Zr4CN3 (P4/mmm, No. 123); r2SCAN+D3(BJ); unit cell volume: 97.50 Å³; number of formula units Z: 1; volume per atom: 12.19 Å³
In2GaAlN4 (Amm2, No. 38); PET-OMat-S+D3(BJ) (machine-learned potential); cell volume V: 210.8 Å³; number of formula units Z: 2
ordered Hf0.5Ti0.5O2 (P4/nbm, No. 125); r²SCAN; unit cell volume: 123.9 Å³; number of atoms in the cell: 12
CsTmCdTe3 (Cmcm, No. 63); PBE+D3; unit cell volume: 859.2 Å³; number of atoms in the cell: 24
Tl8Al (I4/mmm); PBEsol; unit-cell volume: 494.9 Å³; number of atoms in the cell: 18; volume per atom: 27.49 Å³
ZrSiS (P4/nmm); r2SCAN+rVV10; unit cell volume (6 atoms): 101.8 Å³; volume per atom: 16.97 Å³
CrMnOsAl (F-43m); r²SCAN; volume of the unit cell (Z = 4): 218.1 Å³
hexagonal trilithium phosphide (P6_3/mmc, No. 194); PBEsol (remark: doubtful); volume of the conventional unit cell: 114.7 Å³; number of formula units Z: 2; volume per atom: 14.34 Å³
HfTiSi2Ge2 (P2, No. 3); PET-OMat-S (machine-learned potential); unit cell volume: 194.3 Å³; number of formula units Z: 2; volume per atom: 16.19 Å³
In2NAs (P3m1, No. 156); r²SCAN; volume of the conventional unit cell: 178.3 Å³; number of formula units Z: 2; volume per atom: 22.29 Å³
TiNb2N3 (I4/mmm, No. 139); MACE-MPA-0 (machine-learned potential); cell volume: 125.7 Å³; number of atoms in the cell: 12
Zr3In2Ga (P4/mmm); AM05; cell volume (Z = 1): 120.7 Å³; volume per atom: 20.12 Å³
Ge5C3 (P-43m); PET-OMat-S (machine-learned potential); unit cell volume (8 atoms): 117.7 Å³
K3Y2LuTe6 (C2/m, No. 12); r2SCAN+rVV10; unit cell volume: 828.9 Å³; number of formula units Z: 2; volume per atom: 34.54 Å³
LaNi4Ga (P-6m2, No. 187); PBEsol; cell volume V: 86.92 Å³; number of atoms in the cell: 6
Hf2ZrTa4Nb8 (I4/m, No. 87); r²SCAN; unit cell volume: 565.2 Å³; number of formula units Z: 2
ordered Sr0.5Ca0.5NbNO2 (I4mm, No. 107); SevenNet-l3i5 (machine-learned potential); unit cell volume: 287.6 Å³; number of atoms in the cell: 20
scandium sesquioxide (Immm, No. 71); SevenNet-l3i5 (machine-learned potential); volume of the unit cell: 128.5 Å³; number of formula units Z: 2
KFe2F6 (C2/m, No. 12); r2SCAN+rVV10; conventional cell volume (18 atoms): 272.0 Å³
LuScAu2O6 (P2/m, No. 10); optB88-vdW; unit cell volume: 136.8 Å³; number of atoms in the cell: 10; volume per atom: 13.68 Å³
Hf2Ir3Zn2 (C2/m); r²SCAN; volume of the unit cell (Z = 2): 228.3 Å³; volume per atom: 16.31 Å³
SbPF6 (Pm, No. 6); r2SCAN+rVV10; unit cell volume: 129.4 Å³; number of formula units Z: 1
CdPbF6 (R-3, No. 148); r²SCAN; unit cell volume (hexagonal axes): 291.4 Å³; number of atoms in the cell: 24
Cd2ZnTe3 (P3m1); r²SCAN; volume of the unit cell: 196.5 Å³; number of formula units Z: 1; volume per atom: 32.75 Å³